Computed values

Task: estimate the PBEsol result for monoclinic Al1 In1 Li2 S1 Se3 (space group Cm).
Answer: unit cell volume 370.6 Å³ and number of formula units Z 2